{"formula": "Mg₅ZnGa₆", "sg": "Immm", "xc": "r²SCAN", "mean Bader basin volume (Mg) [Å³]": 6.5, "mean Bader basin volume (Zn) [Å³]": 19.1, "mean Bader basin volume (Ga) [Å³]": 27.3}
{"formula": "Pm-3m KHgF3(110) on F-43m GaAs(110)", "xc": "r2SCAN+rVV10", "work of separation [J/m²]": 1.41, "shortest distance across [Å]": 1.85, "interface dipole [eV]": -0.225}
{"formula": "γ-LiAlSiO₄", "case": "at 600 K", "xc": "r²SCAN", "cubic forces at classical thermal displacements percent of harmonic": 20, "four phonon percent of heat carrying phonons scattering": 16, "tunnelling percent of conductivity": 25}
{"formula": "ZnBeSe₂", "sg": "I4̄2d", "case": "+3% shear strain between [110] and [001]", "xc": "r²SCAN", "lowest optical phonon at the zone centre (negative if imaginary) [cm⁻¹]": 90.42, "mean electronic relative permittivity": 6.004, "long-wavelength refractive index (mean over directions)": 2.450}
{"formula": "K₂MnCl₄Br₂", "sg": "I4/mmm", "case": "+1.2% biaxial strain in the (001) plane", "xc": "r²SCAN", "magnetic moment [μB per atom]": 0.33}
{"formula": "Cs3CeNd2S6", "sg": "C2/m", "xc": "r2SCAN+rVV10", "electron density of states mass [m_e]": 0.92, "effective density of conduction states at 300 K [per cm³]": 2.2e+19, "distance to the next conduction band of its spin [eV]": 0.32, "distance to the conduction bottom of the other spin [eV]": 0.04, "hole density of states mass [m_e]": 19, "effective density of valence states at 300 K [per cm³]": 2e+21}
{"formula": "Sc₄RhIr₃", "sg": "I4/mmm", "xc": "r²SCAN", "states at the Fermi level per eV per atom of its element (Sc 3d)": 0.11, "states at the Fermi level per eV per atom of its element (Rh 4d)": 0.38, "states at the Fermi level per eV per atom of its element (Ir 5d)": 0.22}
{"formula": "ordered Mg₀.₅Cd₀.₂₅Zn₀.₂₅Te", "sg": "P4̄2m", "xc": "SevenNet-0 (machine-learned potential)", "remark": "without LO-TO splitting", "highest zone-center phonon [cm⁻¹]": 251}
{"formula": "Ti₃Ga₃Al₂", "sg": "Pmmm", "xc": "r²SCAN", "volume [Å³ per atom]": 15.6}
{"formula": "monoclinic gallium oxide", "measured": "formation enthalpy -1089.1 kJ/mol, or -2.2576 eV/atom (β, monoclinic)", "xc": "r2SCAN+rVV10", "formation energy [eV per atom]": -2.15}
{"formula": "TaMo₃S₈", "sg": "Imm2", "xc": "PET-MAD-S 1.6 (machine-learned potential)", "remark": "doubtful: it includes the strain energy of another functional's geometry", "formation energy [eV per atom]": -1.06}
{"formula": "RbNaS", "sg": "P4/nmm", "case": "Na vacancy, in the growth that favours it most", "xc": "r2SCAN+rVV10 with HSE06 band edges", "remark": "further charges may be stable", "formation energy with Fermi level at valence band top (charge 0) [eV]": 1.14, "formation energy with Fermi level at valence band top (charge -1) [eV]": 2.13}